Simulation summary

compound	space group	method	result
TlYSn2Br8	P2/m	r²SCAN+rVV10	mean Bader basin volume (Tl) 31.3 Å³; mean Bader basin volume (Y) 14.9 Å³; mean Bader basin volume (Sn) 24.3 Å³; mean Bader basin volume (Br) 40.0 Å³
orthorhombic Co6NiRh	Amm2	r2SCAN	mean Bader basin volume (Co) 10.7 Å³; mean Bader basin volume (Ni) 11.0 Å³; mean Bader basin volume (Rh) 14.9 Å³
orthorhombic NaAu2Ga4	Pnma	r2SCAN	mean Bader basin volume (Na) 9.6 Å³; mean Bader basin volume (Au) 27.0 Å³; mean Bader basin volume (Ga) 17.5 Å³